ScMnRhPd in F-43m by r2SCAN -> interband imaginary permittivity ε″ at 0.5 eV 74, interband imaginary permittivity ε″ at 0.75 eV 48, interband imaginary permittivity ε″ at 1 eV 30, interband imaginary permittivity ε″ at 1.25 eV 21, interband imaginary permittivity ε″ at 1.5 eV 20, interband imaginary permittivity ε″ at 2 eV 13
Sc<sub>2</sub>Ni<sub>5</sub>B<sub>4</sub> in No. 5 by r2SCAN -> interband imaginary permittivity ε″ at 0.5 eV 82, interband imaginary permittivity ε″ at 0.75 eV 36, interband imaginary permittivity ε″ at 1 eV 32, interband imaginary permittivity ε″ at 1.25 eV 28, interband imaginary permittivity ε″ at 1.5 eV 23, interband imaginary permittivity ε″ at 2 eV 20